{"formula": "TaC(100) [Fm-3m] on a CuAu3(100) [Pm-3m] substrate", "xc": "r2SCAN+rVV10", "work of separation [J/m²]": 2.22, "shortest distance across [Å]": 2.00, "contact potential [eV]": -1.39}
{"formula": "Sc-Rh-Ir compound ScRhIr6", "sg": "Fm-3m", "xc": "r2SCAN", "nearest neighbours (Rh–Ir) [Å]": 2.74, "nearest neighbours (Sc–Ir) [Å]": 2.74}
{"formula": "B4C(010) [Cm] on a CuPN2(101) [I-42d] substrate", "xc": "r2SCAN+rVV10", "work of separation [J/m²]": 3.66, "shortest distance across [Å]": 1.43, "interface dipole [eV]": -0.25}
{"formula": "Rh-Pt-Au-In compound RhPtAuIn", "sg": "F-43m", "xc": "r2SCAN", "calculated band gap [eV]": 0.00}
{"formula": "Ba-Ni-Cu compound BaNiCu", "sg": "P2_1/m", "xc": "r2SCAN+rVV10", "field gradient Vzz (Ba) [×10²¹ V/m²]": -8.13, "field gradient's asymmetry (Ba)": 0.79, "quadrupole coupling size (Ba) [MHz]": 46.4, "highest NQR line (Ba) [MHz]": 25.5, "field gradient Vzz (Ni) [×10²¹ V/m²]": 3.09, "field gradient's asymmetry (Ni)": 0.71}
{"formula": "Pd7InP2Te2", "sg": "I4/mmm", "xc": "r2SCAN", "electrons per atom (filled shells, P 3p)": 3.4, "band centre from the Fermi level (filled shells, P 3p) [eV]": -4.15, "electrons per atom (filled shells, Te 5s)": 1.8, "band centre from the Fermi level (filled shells, Te 5s) [eV]": -11.52, "electrons per atom (filled shells, Te 5p)": 4.1, "band centre from the Fermi level (filled shells, Te 5p) [eV]": -3.33}
{"formula": "Li2Ca3Mg2Al2N6", "sg": "P2_1/c", "xc": "r2SCAN+U ΔSCF, scaled to measurement", "estimated energy of Ce³⁺'s lowest 4f-5d absorption [eV]": 1.69}
{"formula": "Tm-Mn-Ga-Sn compound TmMn6Ga2Sn4", "sg": "P6/mmm", "xc": "r2SCAN", "shear modulus [GPa]": 55.0, "Young's modulus [GPa]": 130, "Poisson ratio": 0.18, "density [g/cm³]": 7.90, "hydrostatic bulk modulus [GPa]": 66.9, "universal anisotropy index": 0.10}
{"formula": "Y2AsSb", "sg": "P3m1", "case": "P = 3 GPa", "xc": "AM05", "density of states within about 0.2 eV of the Fermi level [states/eV per atom]": 0.178}
{"formula": "Ti2CuSb3 (titanium copper antimonide)", "sg": "P-4m2", "case": "double counting: fixed, bands: pbesol, kelvin: 600", "xc": "PBEsol+DMFT at 600 K with no U on the anions and a fixed double counting", "magnetic ions' share of the states at the poorer edge of the gap by DMFT, taken as 0 if there is no gap or a wide band sets it [%]": 0.00}
{"formula": "YSnF7 (yttrium tin fluoride)", "sg": "P2_1/c", "xc": "r2SCAN", "highest mode slope [cm-1/GPa]": 8.7, "highest mode Gruneisen parameter": 0.69, "bulk modulus [GPa]": 51}
{"formula": "In2B2N3As", "sg": "Pmm2", "xc": "PBEsol", "density of states within about 0.2 eV of the Fermi level [states/eV per atom]": 0.256}
{"formula": "AgPF6", "sg": "Fm-3m", "xc": "r2SCAN", "nearest neighbours (P–F) [Å]": 1.62, "nearest neighbours (Ag–F) [Å]": 2.45}
{"formula": "Cs-Rb-Au compound Cs2RbAu7", "sg": "Cmmm", "xc": "r2SCAN", "ratio of the second-greatest to the greatest of the three principal plasma energies": 0.58, "share of sunlight that a flat surface absorbs [%]": 58, "transmittance of daylight through a film 10 nm thick [%]": 44, "plasmonic quality −ε1/ε2 at 633 nm": 0.00, "reflectance at 633 nm [%]": 31, "contrast of the reflectance between polarisations at 633 nm [points]": 23}
{"formula": "a-Si–Y–O–N (30.2 at.% Si, 10.6 at.% Y, 24.9 at.% O and 34.3 at.% N)", "xc": "r2SCAN+rVV10", "remark": "a learned potential made the glass", "density [g/cm³]": 3.53}
{"formula": "PtS2 (platinum sulfide)", "sg": "R-3m", "xc": "HSE06+D3", "magnetic moment [μB per atom]": 0.00}